Calculated properties

CoNa3H6 [Pnma] | r2SCAN meta-GGA | volume of the unit cell (40 atoms) 421.6 Å³